DFT results

r2SCAN gives CdGaON (Pca21) (at 600 K) a frequency below which heat is carried in 100 nm grains (50%) of 81 cm-1 and a frequency below which heat is carried in 100 nm grains (90%) of 208 cm-1.
r2SCAN+rVV10 predicts that monoclinic titanium tetrafluoride (C2/c) (at 300 K) has a frequency below which heat is carried in 100 nm grains (50%) of 58 cm-1 and a frequency below which heat is carried in 100 nm grains (90%) of 372 cm-1.
r2SCAN gives TaO2 (I41/a) (at 600 K) a frequency below which heat is carried in 100 nm grains (50%) of 78 cm-1 and a frequency below which heat is carried in 100 nm grains (90%) of 252 cm-1.
r2SCAN predicts that cubic cesium aluminate (Fd-3m) (at 300 K) has a frequency below which heat is carried in 100 nm grains (50%) of 180 cm-1 and a frequency below which heat is carried in 100 nm grains (90%) of 416 cm-1.
r2SCAN gives hexagonal YPO4 (P6222) (at 600 K) a frequency below which heat is carried in 100 nm grains (50%) of 71 cm-1 and a frequency below which heat is carried in 100 nm grains (90%) of 483 cm-1.
r2SCAN gives rhombohedral F6GaRu (R-3) (at 300 K) a frequency below which heat is carried in 100 nm grains (50%) of 89 cm-1 and a frequency below which heat is carried in 100 nm grains (90%) of 208 cm-1.
r2SCAN predicts that monoclinic Ca2P2Se6 (P2_1/c) (at 600 K) has a frequency below which heat is carried in 100 nm grains (50%) of 33 cm-1 and a frequency below which heat is carried in 100 nm grains (90%) of 106 cm-1.
r2SCAN+rVV10 predicts that tetragonal AgGeInTe4 (I-4) (at 300 K) has a frequency below which heat is carried in 100 nm grains (50%) of 31 cm-1 and a frequency below which heat is carried in 100 nm grains (90%) of 54 cm-1.
r2SCAN+U predicts that cubic Ba2HfMnO6 (Fm-3m) (at 300 K) has a frequency below which heat is carried in 100 nm grains (50%) of 92 cm-1 and a frequency below which heat is carried in 100 nm grains (90%) of 321 cm-1.
r2SCAN+U predicts that tetragonal CrGaO6W (P4_2nm) (at 300 K) has a frequency below which heat is carried in 100 nm grains (50%) of 101 cm-1 and a frequency below which heat is carried in 100 nm grains (90%) of 259 cm-1.
r2SCAN predicts that tetragonal IrO6TaZn (P4_2nm) (at 300 K) has a frequency below which heat is carried in 100 nm grains (50%) of 74 cm-1 and a frequency below which heat is carried in 100 nm grains (90%) of 215 cm-1.
r2SCAN predicts that PtSiSb (P21/c) (at 300 K) has a frequency below which heat is carried in 100 nm grains (50%) of 75 cm-1 and a frequency below which heat is carried in 100 nm grains (90%) of 123 cm-1.
r2SCAN predicts that monoclinic Cr5CsS8 (C2/m) (at 600 K) has a frequency below which heat is carried in 100 nm grains (50%) of 106 cm-1 and a frequency below which heat is carried in 100 nm grains (90%) of 199 cm-1.
r2SCAN predicts that hexagonal KO7SbZn4 (P6_3mc) (at 300 K) has a frequency below which heat is carried in 100 nm grains (50%) of 69 cm-1 and a frequency below which heat is carried in 100 nm grains (90%) of 162 cm-1.
r2SCAN+rVV10 gives CsGdS2 (P63/mmc) (at 600 K) a frequency below which heat is carried in 100 nm grains (50%) of 57 cm-1 and a frequency below which heat is carried in 100 nm grains (90%) of 111 cm-1.
r2SCAN gives monoclinic BaPd2S4 (P2_1/m) (at 300 K) a frequency below which heat is carried in 100 nm grains (50%) of 50 cm-1 and a frequency below which heat is carried in 100 nm grains (90%) of 166 cm-1.
r2SCAN gives orthorhombic Ca3GaP3 (Cmce) (at 600 K) a frequency below which heat is carried in 100 nm grains (50%) of 55 cm-1 and a frequency below which heat is carried in 100 nm grains (90%) of 164 cm-1.
r2SCAN+rVV10 gives monoclinic Ga2InSb3 (Cc) (at 600 K) a frequency below which heat is carried in 100 nm grains (50%) of 45 cm-1 and a frequency below which heat is carried in 100 nm grains (90%) of 106 cm-1.
r2SCAN+U predicts that ZnMnSi2O6 (C2/c) (at 300 K) has a frequency below which heat is carried in 100 nm grains (50%) of 88 cm-1 and a frequency below which heat is carried in 100 nm grains (90%) of 357 cm-1.
r2SCAN predicts that rhombohedral DyNaS2 (R-3m) (at 300 K) has a frequency below which heat is carried in 100 nm grains (50%) of 78 cm-1 and a frequency below which heat is carried in 100 nm grains (90%) of 156 cm-1.
r2SCAN predicts that cubic BCaFrO3 (P2_13) (at 300 K) has a frequency below which heat is carried in 100 nm grains (50%) of 33 cm-1.
r2SCAN+rVV10 predicts that monoclinic ordered CdSnSb1.5As0.5 (C2) (at 600 K) has a frequency below which heat is carried in 100 nm grains (50%) of 33 cm-1 and a frequency below which heat is carried in 100 nm grains (90%) of 92 cm-1.
r2SCAN gives tetragonal AsCeMnO (P4/nmm) (at 300 K) a frequency below which heat is carried in 100 nm grains (50%) of 79 cm-1 and a frequency below which heat is carried in 100 nm grains (90%) of 309 cm-1.
r2SCAN+U predicts that tetragonal CrF4Sr (I4/mcm) (at 300 K) has a frequency below which heat is carried in 100 nm grains (50%) of 65 cm-1 and a frequency below which heat is carried in 100 nm grains (90%) of 205 cm-1.
r2SCAN+rVV10 predicts that monoclinic Ba2Bi2O2Se3 (C2/m) (at 600 K) has a frequency below which heat is carried in 100 nm grains (50%) of 43 cm-1 and a frequency below which heat is carried in 100 nm grains (90%) of 303 cm-1.
r2SCAN predicts that monoclinic lanthanum tetraphosphate (C2/c) (at 300 K) has a frequency below which heat is carried in 100 nm grains (50%) of 51 cm-1.
r2SCAN predicts that hexagonal FeN3Sr3 (P6_3/m) (at 300 K) has a frequency below which heat is carried in 100 nm grains (50%) of 68 cm-1 and a frequency below which heat is carried in 100 nm grains (90%) of 135 cm-1.
r2SCAN+rVV10 gives tetragonal CeKSe4 (P4/nbm) (at 300 K) a frequency below which heat is carried in 100 nm grains (50%) of 52 cm-1 and a frequency below which heat is carried in 100 nm grains (90%) of 108 cm-1.
r2SCAN gives orthorhombic F5O2Y3 (Pnma) (at 600 K) a frequency below which heat is carried in 100 nm grains (50%) of 76 cm-1 and a frequency below which heat is carried in 100 nm grains (90%) of 213 cm-1.
r2SCAN+rVV10 gives rhombohedral MoSTe (R3m) (at 600 K) a frequency below which heat is carried in 100 nm grains (50%) of 80 cm-1 and a frequency below which heat is carried in 100 nm grains (90%) of 136 cm-1.
r2SCAN+rVV10 gives tetragonal La2Se4Sr (I-42d) (at 300 K) a frequency below which heat is carried in 100 nm grains (50%) of 55 cm-1 and a frequency below which heat is carried in 100 nm grains (90%) of 137 cm-1.
r2SCAN predicts that Cs4KLiGa2F12 (R-3m) (at 300 K) has a frequency below which heat is carried in 100 nm grains (50%) of 34 cm-1 and a frequency below which heat is carried in 100 nm grains (90%) of 105 cm-1.